Simulation summary

We ran DFT (r2SCAN) on InGa3P3Sb in P3m1 and found that its unit-cell volume is 189.3 Å³, its number of formula units Z is 1 and its volume per atom is 23.67 Å³.
We ran PET-MAD-S 1.6 (machine-learned potential) on rubidium tetrachloropalladate(II) in P4/mmm and found that its unit-cell volume (Z = 1) is 226.6 Å³.
We ran DFT (r2SCAN) on BiSbOS2 in Cmc21 and found that its unit-cell volume (Z = 4) is 446.4 Å³ and its volume per atom is 22.32 Å³.
When TiSn3S8 in R-3m is calculated with PET-OMat-S (machine-learned potential), the unit-cell volume (hexagonal axes, 36 atoms) is 842.8 Å³ and the volume per atom is 23.41 Å³.
When Cd2SSe in P3m1 is calculated with Stillinger-Weber (force field), the unit-cell volume is 104.9 Å³ and the number of formula units Z is 1.
We ran r2SCAN+rVV10 on Zr2Nb7Se in P4/mmm and found that its unit-cell volume (Z = 1) is 184.7 Å³.
We ran PET-OMAD-S (machine-learned potential) on MgPtGa3 in I4mm and found that its unit-cell volume (Z = 2) is 175.3 Å³ and its volume per atom is 17.53 Å³.
We ran PET-MAD-S 1.6 (machine-learned potential) on Zr4C3N in Pm-3m and found that its unit-cell volume is 102.9 Å³ and its number of atoms in the cell is 8.
When Ni2CuAl3 in P3m1 is calculated with DFT (r2SCAN), the unit-cell volume (Z = 1) is 76.63 Å³.
When Sr2Hg4CdAl in R-3m is calculated with DFT (PBE), the unit-cell volume (hexagonal axes) is 640.6 Å³, the number of atoms in the cell is 24 and the volume per atom is 26.69 Å³.
We ran PET-OMAD-S (machine-learned potential) on Cd5MgSe4Te2 in P3m1 and found that its unit-cell volume is 357.4 Å³ and its number of atoms in the cell is 12.
We ran DFT (PBEsol) on Ag4CuS2 in R-3m and found that its unit-cell volume (hexagonal axes) is 365.3 Å³ and its number of atoms in the cell is 21.
We ran DFT (PBEsol) on Mg4CuPdGe2 in P-6m2 and found that its unit-cell volume is 140.5 Å³ and its number of atoms in the cell is 8.
When Ta3W in P2/m is calculated with DFT (LDA), the unit-cell volume is 66.56 Å³, the number of formula units Z is 1 and the volume per atom is 16.64 Å³.
We ran r2SCAN+rVV10 on BiCdBr in Cm and found that its unit-cell volume is 391.8 Å³, its number of atoms in the cell is 12 and its volume per atom is 32.65 Å³.
When Ca3Ni8Ga in R3m is calculated with DFT (r2SCAN), the unit-cell volume (hexagonal axes) is 510.8 Å³, the number of atoms in the cell is 36 and the volume per atom is 14.19 Å³.
We ran PET-MAD-S 1.6 (machine-learned potential) on AuBiNb2O6 in Pmm2 and found that its unit-cell volume (Z = 1) is 134.7 Å³ and its volume per atom is 13.47 Å³.
When Nb2MoN3 in P-6m2 is calculated with DFT (PBEsol), the unit-cell volume (12 atoms) is 122.8 Å³.
We ran DFT (r2SCAN) on BaCaCuMnO5 in P4/nmm and found that its unit-cell volume is 222.1 Å³ and its number of atoms in the cell is 18.
When RbLiPbSe2 in C2/m is calculated with r2SCAN+rVV10, the unit-cell volume (Z = 4) is 628.2 Å³.
When Ta2W3CN4 in P3m1 is calculated with MACE-MPA-0 (machine-learned potential), the unit-cell volume (10 atoms) is 103.7 Å³.
We ran DFT (r2SCAN) on TiWNbC3 in P3m1 and found that its unit-cell volume (6 atoms) is 63.54 Å³ and its volume per atom is 10.59 Å³.
We ran rev-vdW-DF2 on TiPtTe4 in P2/m and found that its unit-cell volume is 159.9 Å³ and its number of formula units Z is 1.
When Cs2CO3 in P21/c is calculated with DFT (r2SCAN), the unit-cell volume (Z = 4) is 519.1 Å³.
When Pb2SnSSe2 in P-3m1 is calculated with mBEEF, the unit-cell volume is 167.1 Å³ and the number of atoms in the cell is 6.
We ran r2SCAN+U on LiVSi2O6 in Pbcn and found that its unit-cell volume is 415.6 Å³ and its number of formula units Z is 4.
When Nb2Ru in P-3m1 is calculated with DFT (PBEsol), the unit-cell volume is 96.02 Å³, the number of formula units Z is 2 and the volume per atom is 16.00 Å³.
We ran vdW-DF2 on Sc6WO12 in R-3 and found that its unit-cell volume (hexagonal axes, 57 atoms) is 689.5 Å³ and its volume per atom is 12.10 Å³.
When Li3Ru3PdO8 in R-3m is calculated with DFT (r2SCAN), the unit-cell volume (hexagonal axes, 45 atoms) is 452.8 Å³ and the volume per atom is 10.06 Å³.
When yttrium monoaluminate in Cmcm is calculated with DFT (r2SCAN), the unit-cell volume (Z = 4) is 203.4 Å³ and the volume per atom is 10.17 Å³.
When Li3Zr4Ni4In3Pb in R3m is calculated with hybrid DFT (HSE06), the unit-cell volume (hexagonal axes, 45 atoms) is 741.6 Å³.
We ran PET-OMat-S (machine-learned potential) on PdNi4S8 in F-43m and found that its unit-cell volume (52 atoms) is 884.7 Å³.